Cs2KMoF6 (space group Fm-3m), (110) surface, ending in 2 F over Cs2KMoF2, from the bulk band edges; HSE06; valence band maximum below the vacuum level 4.97 eV
MgNb₂RuSe₆ (space group C2/m, no. 12); r2SCAN; calculated band gap 0.85 eV
A15 Mo3Sn (space group Pm-3n); r2SCAN; Eliashberg coupling constant λ 0.48; relative contribution of the three lowest phonon branches to λ 14 %; Tc 1.3 K; superconducting critical temperature Tc (anisotropic calculation) 1.4 K; critical temperature Tc estimated with McMillan's equation 1.4 K; Allen-Dynes superconducting critical temperature 1.4 K
TaSi₂(10-10) (P6₄22)/BaMgF₄(010) (Cmc2₁); r²SCAN+rVV10 (remark: this method failed a lab check: work of separation); work of separation per unit area 0.815 J m-2
YRh4Ge2 (space group Pnma); r2SCAN; bulk modulus B0 184 GPa
Bi₂Ge₂Te₅ (space group R3m, no. 160), T/K = 600; r²SCAN+rVV10; wavenumber below which vibrational modes carry 50% of the heat current 33 cm-1; wavenumber below which vibrational modes carry 90% of the heat current 78 cm-1
Cs₄GeCl₆ (space group R-3c, no. 167); r²SCAN+rVV10 shifted to the HSE06 gap; n(E ⊥ c) at 589 nm 1.78; RI at 589 nm (along c) 1.79
Ca₂La₄Bi₃N₂ (space group I4/mmm, no. 139); r²SCAN+rVV10; ε2^inter(3 eV) 11; ε2^inter(5 eV) 7.8
TlNiSbS3 (space group P21/m); r²SCAN+rVV10 shifted to the HSE06 gap; n (λ = 589 nm, E at 11° to b) 2.75; refractive index at 589 nm for light polarized at 15° to a 2.80; refractive index at 589 nm nearly normal to the ab plane 3.50
ScHf3Zr4N8 (space group R-3m); r2SCAN; fraction of daylight transmitted by a 10-nm-thick film 68 %; hyperbolic bandwidth 0.00 eV; average interband ε₂ between 800 and 2500 nm 22
Sr₅VN₅ (space group Pbcm, no. 57); r2SCAN; zz component of the V electric-field-gradient tensor in its principal axis system -2.63 ×10²¹ V/m²; V quadrupolar asymmetry parameter ηQ 0.31; size of the V NMR quadrupolar coupling CQ 3.30 MHz; max. NQR freq. (V) 0.701 MHz
Na₁₄Cd₂O₉ (space group P-3, no. 147), point defect N_O, 6g (0.04, 0.69, 0.66), in the defect's most favourable growth limit; r²SCAN with HSE06 band edges; formation energy in the +1 charge state with the Fermi level at the valence band maximum 2.25 eV; formation energy in the 0 charge state with the Fermi level at the valence band maximum 3.08 eV; formation energy in the -1 charge state with the Fermi level at the valence band maximum 5.64 eV
P63/mmc Er(10-10) on Fd-3m ZnAl2O4(100); r²SCAN+rVV10 with HSE06 band edges (remark: this method failed a lab check: a barrier's change between two metals on one substrate; 4f levels left out); Schottky barrier to the conduction band 1.26 eV; Schottky barrier to the valence band 4.78 eV
(100)-oriented spinel CaY₂S₄ surface; r2SCAN; surface energy γ 0.55 J m-2
Ta₁₀MoW (space group C2/m, no. 12); EAM (force field); frequency of the lowest Γ-point optical mode (negative values denote imaginary frequencies) 71.98 cm-1
NaPO3 (space group P-1), interstitial Na, in the growth that favours it most; r²SCAN with HSE06 band edges (remark: further charges may be stable); formation energy for EF in the middle of the band gap 0.75 eV